| Formula | Space group | System | Functional | Remark | Result |
|---|---|---|---|---|---|
| ordered Hf0.75Zr0.25O2 | P-1, no. 2 | Dy_Zr center | r2SCAN with HSE06 band edges | - | N_unpaired (excluding 4f, q = +1) 0.00; N_unpaired (excluding 4f, q = 0) 1; N_unpaired (excluding 4f, q = -1) 0.00 |
| cubic Pb2SmAl3O8 | No. 224 | Sm-on-Pb antisite | r2SCAN with HSE06 band edges | further charges may be stable; The perfect crystal gains by a distortion that a defect or a carrier set off in another calculation, so it is probably unstable at 0 K, and these numbers are for the undistorted form | N_unpaired (excluding 4f, q = +1) 0.00; N_unpaired (excluding 4f, q = 0) 1 |
| GaAg2YS4 | P1, no. 1 | Nd_Y center, 1a (0.86, 0.08, 0.44) | r2SCAN with HSE06 band edges | - | N_unpaired (excluding 4f, q = +1) 1; N_unpaired (excluding 4f, q = 0) 0.00 |
| AuOF | R-3, no. 148 | Tm_Au center | r2SCAN with HSE06 band edges | - | N_unpaired (excluding 4f, q = +1) 1; N_unpaired (excluding 4f, q = 0) 0.00 |